First-principles data

Compound  Symmetry  Functional  Result
PdV2S5  C2/m, no. 12  DFT-r2SCAN  unit cell volume 562.9 Å³; number of atoms in the cell 32
KGaZrCl6  P4_2nm, no. 102  r2SCAN+rVV10  cell volume 559.8 Å³; number of atoms in the cell 18; volume per atom 31.10 Å³